DFT results

Compound	Symmetry	Theory	Remark	Result
CaSe2	I4/mmm	PBE+D3(BJ)	-	volume of the unit cell (6 atoms) 150.8 Å³
Pb2CdSnS4	Pmm2	r²SCAN	-	unit-cell volume 196.3 Å³; number of atoms in the cell 8
S₃SeTiZr	Pm	HSE06+D3	-	unit-cell volume 132.1 Å³; number of formula units Z 1
H₄Mg₃O₅	P3̄m1	r2SCAN+rVV10	-	unit cell volume (12 atoms) 97.92 Å³
AuRu₂Sc₃	P4/mmm	SCAN+rVV10	-	unit cell volume (Z = 1) 101.6 Å³
Zr2In	C2/m	GGA-PBEsol	-	unit cell volume 262.7 Å³; number of atoms in the cell 12
AlMo₁₀Re₃	P4/mmm	r²SCAN	-	cell volume V (14 atoms) 214.5 Å³; volume per atom 15.32 Å³
AgCu₄Zr	F4̄3m	vdW-DF-C09	-	cell volume 327.4 Å³; number of atoms in the cell 24
As₃P	P3̄m1	DFT-LDA	doubtful: it relaxed to a cell whose proportions differ from the given one's by over 8%	conventional cell volume (Z = 2) 170.3 Å³; volume per atom 21.29 Å³
Cu₄In₂MgZn	P4/mmm	r²SCAN	-	unit cell volume 120.4 Å³; number of atoms in the cell 8
orthorhombic platinum monogermanide	-	PET-OMATPES (a learned potential that was trained on r2SCAN), at its own relaxed structure and not DFT's	-	conventional cell volume (8 atoms) 131.1 Å³
Cs₂FeGeTe₄	I4̄2m	PET-OMat-S (machine-learned potential)	-	volume of the conventional unit cell 632.1 Å³; number of atoms in the cell 16
Sr2Pd12Si7	P-6	r²SCAN	-	unit-cell volume (21 atoms) 336.6 Å³
Sb₄Se₅Te	Pmn2₁	r2SCAN+rVV10	-	cell volume 575.2 Å³; number of formula units Z 2
HgN₂Sn	I4̄2d	vdW-DF-C09	-	conventional cell volume (Z = 4) 260.0 Å³; volume per atom 16.25 Å³
LuSe₂Tl	R3̄m	r²SCAN	-	volume of the unit cell (hexagonal axes) 337.0 Å³; number of atoms in the cell 12